First-principles data

At the r2SCAN+rVV10 level, the (021) surface of uzonite (As4S5) shows a surface energy of 0.20 J/m².

At the r2SCAN+rVV10 level, the (10-17) surface of KSbTe2 (space group R-3m) shows a surface energy of 0.35 J/m².

According to r2SCAN, the (001) surface of tetragonal Nb4TaC4 (space group I4/m, No. 87) (terminated by Nb4TaC4 over Nb4TaC4) has a surface energy of 1.86 J/m².

At the r2SCAN level, the (111) surface of orthorhombic InBiBa4O8 (space group Cmmm, No. 65) shows a surface energy of 0.87 J/m².

At the r2SCAN level, the (02-21) surface of rhombohedral Ga3NiHf2 (space group R-3m, No. 166) shows a surface energy of 1.70 J/m².

At the r2SCAN level, the (0001) surface of Ti5Ga2C3 (space group R-3m) shows a surface energy of 2.22 J/m².

At the r2SCAN+rVV10 level, the (10-14) surface of MgCdTe2 (space group R3m) shows a surface energy of 0.53 J/m².

According to r2SCAN, the (110) surface of karrooite (Ti2MgO5) has a surface energy of 0.88 J/m².

According to r2SCAN, the (100) surface of tetragonal Ta4N5 (space group I4/m, No. 87) (10.2 Å film) has a surface energy of 2.23 J/m².

At the r2SCAN level, the (10-11) surface of rhombohedral IrMgF6 (space group R-3, No. 148) (terminated by a half layer of Mg over F) shows a surface energy of 0.72 J/m².

At the r2SCAN level, the (001) surface of Sb2O(SO4)(TeO3) (space group P-1) shows a surface energy of 0.27 J/m².

At the r2SCAN+rVV10 level, the (010) surface of monoclinic Sn5MgTe6 (space group C2/m, No. 12) (terminated by Sn2Te2 over MgSnTe2) shows a surface energy of 0.45 J/m².

Measurements on B2O3 (phase not stated) find a mean surface energy of 0.096 J/m² (solid). At the r2SCAN level, the (010) surface of β-B2O3 (space group Cmc21, No. 36) shows a surface energy of 0.63 J/m².

According to r2SCAN, the (001) surface of tetragonal Ti3Ba2O8 (space group P4bm, No. 100) has a surface energy of 0.83 J/m².

According to r2SCAN, the (211) surface of Sc2AlSi2 (space group P4/mbm) has a surface energy of 1.38 J/m².

At the r2SCAN level, the (001) surface of tetragonal MoTaN (space group P4/nmm, No. 129) shows a surface energy of 1.43 J/m².